Simulation summary

K2SmPuTe4 in P2/m by r²SCAN+rVV10 => M_tot (excl. 4f) 0.00 μB per formula unit
CuO14S2Te2Tm2 in P-1, No. 2 by r2SCAN => M_tot (excl. 4f) 0.00 μB per formula unit
Cs2DyNp3O12 in R-3m, No. 166 by r2SCAN (remark: 4f levels left out) => M_tot (excl. 4f) 2 μB per formula unit, non-4f contribution to the magnetisation 0.069 T, degree of spin polarisation at the Fermi energy in per cent (4f moments omitted) 100
Co2O12Pm5 in C2/m, No. 12 by r²SCAN+U (remark: 4f levels left out) => M_tot (excl. 4f) 3 μB per formula unit, non-4f contribution to the magnetisation 0.14 T, degree of spin polarisation at the Fermi energy in per cent (4f moments omitted) -100
Ba2PrRuO6 in Fm-3m by r2SCAN => M_tot (excl. 4f) 0.00 μB per formula unit
Cr2Si2Sm in I4/mmm, No. 139 by r2SCAN => M_tot (excl. 4f) 0.00 μB per formula unit
CsDyMnCl6 in P312 by r²SCAN+U+rVV10 => M_tot (excl. 4f) 5 μB per formula unit, non-4f contribution to the magnetisation 0.19 T
Ga4Ti2Tm in I4/mmm, No. 139 by r2SCAN => M_tot (excl. 4f) 0.00 μB per formula unit